Computed values

Task: estimate the RPBE result for the Zr9In4C6(0001) surface [R-3m] (slab: large).
Answer: energy of hydrogen adsorption with the revised Perdew–Burke–Ernzerhof (RPBE) functional 0.39 eV, energy of oxygen adsorption with the revised Perdew–Burke–Ernzerhof (RPBE) functional 0.44 eV and ΔE_H* − ΔE_O* (RPBE) -0.04 eV

Q: What does RPBE give for the Nd6ThSe8(100) surface [Fm-3m] (slab: large)?
A: The energy of hydrogen adsorption with the revised Perdew–Burke–Ernzerhof (RPBE) functional is -0.14 eV.

Task: estimate the RPBE result for the (111) surface of CoB [Cmcm] (slab: large).
Answer: energy of hydrogen adsorption with the revised Perdew–Burke–Ernzerhof (RPBE) functional -0.20 eV

Q: What does RPBE give for the Pt2PdSi(010) surface [Cmcm] (slab: large)?
A: The energy of hydrogen adsorption with the revised Perdew–Burke–Ernzerhof (RPBE) functional is -0.37 eV, the energy of sulfur adsorption with the revised Perdew–Burke–Ernzerhof (RPBE) functional is -1.35 eV and the ΔE_H* − ΔE_S* (RPBE) is 0.98 eV.

Q: What does RPBE give for the Pt3In2(0001) surface [P6_3/mmc]?
A: The energy of hydrogen adsorption with the revised Perdew–Burke–Ernzerhof (RPBE) functional is -0.39 eV.

Task: estimate the RPBE result for the MnP-type palladium monogermanide(011) surface.
Answer: energy of hydrogen adsorption with the revised Perdew–Burke–Ernzerhof (RPBE) functional 0.03 eV, energy of sulfur adsorption with the revised Perdew–Burke–Ernzerhof (RPBE) functional -0.179 eV and ΔE_H* − ΔE_S* (RPBE) 0.21 eV